{"compound": "LiCuO", "space_group": "I4/mmm", "system": "native oxygen interstitial", "method": "HSE06", "charge-state transition level (1+/0) referenced to the VBM [eV]": 0.27, "charge-state transition level (1+/0) under the CBM [eV]": 2.03, "charge-state transition level (0/1-) referenced to the VBM [eV]": 0.51, "charge-state transition level (0/1-) under the CBM [eV]": 1.79, "charge-state transition level (1-/2-) referenced to the VBM [eV]": 2.14, "charge-state transition level (1-/2-) under the CBM [eV]": 0.15}
{"compound": "M-TbTaO4", "system": "tungsten atom occupying a tantalum lattice site", "method": "DD-RSH-CAM", "remark": "4f levels left out", "charge-state transition level (1+/0) referenced to the VBM [eV]": 4.25, "charge-state transition level (1+/0) under the CBM [eV]": 2.72, "charge-state transition level (0/1-) referenced to the VBM [eV]": 5.05, "charge-state transition level (0/1-) under the CBM [eV]": 1.92, "charge-state transition level (1-/3-) referenced to the VBM [eV]": 6.45, "charge-state transition level (1-/3-) under the CBM [eV]": 0.52}
{"compound": "Cd3BeS4", "space_group": "I-42m", "system": "S on Cd's site, site 2a at 0 0 0", "method": "DD-RSH-CAM", "charge-state transition level (4+/3+) referenced to the VBM [eV]": 0.00, "charge-state transition level (4+/3+) under the CBM [eV]": 3.25, "charge-state transition level (1+/0) referenced to the VBM [eV]": 1.02, "charge-state transition level (1+/0) under the CBM [eV]": 2.23, "charge-state transition level (0/1-) referenced to the VBM [eV]": 2.22, "charge-state transition level (0/1-) under the CBM [eV]": 1.03}
{"compound": "InGaZnO4", "space_group": "P2/m", "system": "indium vacancy complexed with a magnesium atom occupying a zinc lattice site, ordered mixed crystal", "method": "r²SCAN", "remark": "Mg_Zn–v_In(-2) can rearrange into a lower defect; Mg_Zn–v_In(-3) can rearrange into a lower defect; Mg_Zn–v_In can rearrange into a lower defect", "charge-state transition level (2-/3-) referenced to the VBM [eV]": 0.65}
{"compound": "Ca9CdO10", "space_group": "C2/m", "system": "cadmium vacancy", "method": "r²SCAN with HSE06 band edges", "remark": "further charges may be stable", "charge-state transition level (1-/2-) referenced to the VBM [eV]": 1.47, "charge-state transition level (1-/2-) under the CBM [eV]": 3.62}
{"compound": "monoclinic AlNbO4", "space_group": "C2/m", "system": "Nb on Al's site", "method": "HSE06", "charge-state transition level (2+/1+) referenced to the VBM [eV]": 3.38, "charge-state transition level (2+/1+) under the CBM [eV]": 1.29, "charge-state transition level (1+/0) referenced to the VBM [eV]": 3.63, "charge-state transition level (1+/0) under the CBM [eV]": 1.04, "charge-state transition level (0/1-) referenced to the VBM [eV]": 4.01, "charge-state transition level (0/1-) under the CBM [eV]": 0.66}
{"compound": "GaN", "system": "native gallium interstitial complexed with a carbon atom occupying a nitrogen lattice site", "method": "HSE06", "charge-state transition level (2+/0) referenced to the VBM [eV]": 2.46, "charge-state transition level (2+/0) under the CBM [eV]": 0.74}
{"compound": "lonsdaleite Ge", "system": "lithium interstitial defect", "method": "r²SCAN with HSE06 band edges", "charge-state transition level (1+/0) referenced to the VBM [eV]": 0.38, "charge-state transition level (1+/0) under the CBM [eV]": 0.01, "measured": "Ge (Fd-3m): defect level below the conduction band 0.0093 eV (for Li, donor, interstitial, dilute limit), defect level below the conduction band 0.0093 eV (for Li, donor, interstitial)"}
{"compound": "a-O0.6Ga0.4", "system": "nitrogen interstitial defect, site average", "method": "r²SCAN", "remark": "the same calculation in HSE06 failed its lab check; a learned potential made the glass", "charge-state transition level (1-/3-) referenced to the VBM [eV]": 1.97, "charge-state transition level (0/3-) referenced to the VBM [eV]": 1.96, "charge-state transition level (1+/3-) referenced to the VBM [eV]": 1.81}
{"compound": "Te3SeO8", "space_group": "P-1", "system": "sulfur atom occupying an oxygen lattice site, Wyck. 2i, x/a = 0.32, y/b = 0.36, z/c = 0.07", "method": "r²SCAN+rVV10 with HSE06 band edges", "remark": "further charges may be stable", "charge-state transition level (2-/4-) referenced to the VBM [eV]": 2.81, "charge-state transition level (2-/4-) under the CBM [eV]": 1.16}
{"compound": "ZnAl2GeN4", "space_group": "I-42m", "system": "silicon atom occupying an aluminum lattice site", "method": "DD-RSH-CAM", "charge-state transition level (1+/0) referenced to the VBM [eV]": 4.83, "charge-state transition level (1+/0) under the CBM [eV]": 0.05}
{"compound": "MgZn3Se4", "space_group": "I-42m", "system": "magnesium vacancy", "method": "r²SCAN with HSE06 band edges", "remark": "further charges may be stable", "charge-state transition level (1-/2-) referenced to the VBM [eV]": 1.30, "charge-state transition level (1-/2-) under the CBM [eV]": 1.38}
{"compound": "BaInGaF6", "space_group": "P3m1", "system": "native fluorine interstitial", "method": "r²SCAN with HSE06 band edges", "charge-state transition level (1+/1-) referenced to the VBM [eV]": 2.03, "charge-state transition level (1+/1-) under the CBM [eV]": 2.79}
{"compound": "monoclinic HfO2", "space_group": "P21/c", "system": "C on O's site next to S on O's site", "method": "PBE0", "remark": "the host may rearrange around C_O–S_O(+8); C_O–S_O(+8) may not be converged; C_O–S_O(+6) may not be converged; a level of C_O–S_O may be missing", "charge-state transition level (8+/6+) referenced to the VBM [eV]": 1.03}
{"compound": "Ag6W3O8(TeO3)4", "space_group": "C2/c", "system": "oxygen vacancy, Wyckoff position 8f (0.21, 0.06, 0.34)", "method": "DD-RSH-CAM", "remark": "further charges may be stable", "charge-state transition level (2+/0) referenced to the VBM [eV]": 2.54, "charge-state transition level (2+/0) under the CBM [eV]": 2.44}
{"compound": "Cu3PSe2S2", "space_group": "Pmn21", "system": "interstitial H", "method": "r²SCAN with HSE06 band edges", "charge-state transition level (1+/1-) referenced to the VBM [eV]": 0.71, "charge-state transition level (1+/1-) under the CBM [eV]": 0.87}